Calculations on rock-salt DySe with DFT (r2SCAN) yield an average volume per atom of 23.5 Å³/atom. With r2SCAN+SOC, we obtain for the (100) surface of GaB2P3 (Imm2) (10.1 Å film) a surface EA of 4.77 eV.